Simulation summary

With PBE+D3(BJ), we obtain for beta-LiPb a volume of the conventional unit cell of 43.30 Å³ and a number of atoms in the cell of 2.

With PBE+D3(BJ), we obtain for Hf3SSe3Te2 in Cm a conventional cell volume of 458.7 Å³ and a number of atoms in the cell of 18.

Calculations on Ca1 Ge1 in Cmcm with DFT (r2SCAN) yield a unit cell volume of 197.0 Å³ and a number of atoms in the cell of 8.

With r2SCAN+rVV10, we obtain for Cs3TlU2Se6 in C2/m a cell volume V (24 atoms) of 831.6 Å³ and a volume per atom of 34.65 Å³.

Calculations on Na2 O3 Si1 in Cmc21 with PET-OMat-S (machine-learned potential) yield a cell volume of 319.1 Å³ and a number of atoms in the cell of 24.

With DFT (PBEsol), we obtain for B1 Ni4 in R-3m a volume of the conventional unit cell (hexagonal axes) of 297.8 Å³ and a number of atoms in the cell of 30.

Calculations on Ni1 Pt2 in Pnma with DFT (r2SCAN) yield a unit cell volume (Z = 4) of 168.0 Å³ and a volume per atom of 14.00 Å³.

Calculations on In7As3PSb3 in P1 with PET-OMat-S+D3(BJ) (machine-learned potential) yield a volume of the conventional unit cell (Z = 1) of 430.0 Å³.